compound	method	remark	result
Fm-3m Li2S(110) on F-43m InP(110)	r2SCAN+rVV10	-	work of interfacial separation 1.16 J/m^2; shortest film–substrate distance 2.52 Å; interface dipole Δ -1.10 eV
ZnF$_2$(100) [P4$_2$/mnm]/PbF$_4$(001) [I4/mmm] junction	r2SCAN+rVV10	-	work of interfacial separation 0.429 J/m^2; shortest film–substrate distance 2.02 Å; interface dipole Δ -1.21 eV
WN(10$\bar{1}$0) [P$\bar{6}$m2]/ScPtSb(100) [F$\bar{4}$3m] junction	r2SCAN+rVV10	this method failed a lab check: work of separation	work of interfacial separation 1.39 J/m^2
NaTmS$_2$(10$\bar{1}$4) [R$\bar{3}$m]/Si(110) [Fd$\bar{3}$m] junction, fit 3	r2SCAN+rVV10	-	work of interfacial separation 0.765 J/m^2; shortest film–substrate distance 2.26 Å; interface dipole Δ -1.63 eV